DFT results

* BaCr2(SeO3)4 (P-1): r²SCAN+U shifted to the HSE06 gap refractive index at 589 nm (nearly perpendicular to the ac plane) 1.86, refractive index at 589 nm (at 13° from c) 1.95, refractive index at 589 nm (at 9° from a) 1.99